{"formula": "Y2InGa", "sg": "P4/mmm", "xc": "r²SCAN", "states at the Fermi level [per eV per atom]": 0.49}
{"formula": "Ce2Ru3Ge5", "sg": "No. 72", "xc": "r²SCAN", "states at the Fermi level [per eV per atom]": 0.60}
{"formula": "La2Ru3Si", "sg": "R-3m", "xc": "r²SCAN", "states at the Fermi level [per eV per atom]": 0.67}
{"formula": "CaLa2N", "sg": "No. 164", "xc": "r2SCAN+rVV10", "states at the Fermi level [per eV per atom]": 0.42}
{"formula": "tin ditelluride", "sg": "No. 164", "xc": "r2SCAN+rVV10", "states at the Fermi level [per eV per atom]": 0.32}
{"formula": "Hf4V2C3S3", "sg": "No. 15", "xc": "r²SCAN", "states at the Fermi level [per eV per atom]": 0.27}
{"formula": "TiAsS", "sg": "No. 71", "xc": "r²SCAN", "states at the Fermi level [per eV per atom]": 0.15}
{"formula": "YNiGa2", "sg": "No. 63", "xc": "r²SCAN", "states at the Fermi level [per eV per atom]": 0.35}
{"formula": "LaIrSi", "sg": "No. 194", "xc": "r²SCAN", "states at the Fermi level [per eV per atom]": 0.74}
{"formula": "Co2TiIn", "sg": "No. 123", "xc": "r²SCAN", "states at the Fermi level [per eV per atom]": 0.49}
{"formula": "MgPd6Si4", "sg": "No. 187", "xc": "r²SCAN", "states at the Fermi level [per eV per atom]": 0.29}
{"formula": "CaAuZnGe2", "sg": "No. 119", "xc": "r²SCAN", "states at the Fermi level [per eV per atom]": 0.20}